First-principles data

In2BiP [P-4m2] | PET-OMat-S (machine-learned potential) | energy of mixing from InP and InBi in the F-43m structure: 67.13 meV/atom